Within PBEsol with spin–orbit coupling, AuGeIn<sub>2</sub>Sr in I4mm, #107 is found to have a phonon cutoff energy of 26 meV.
Within DFT-r2SCAN, Sr2Pt2Cu in Immm is found to have a phonon cutoff energy of 25 meV.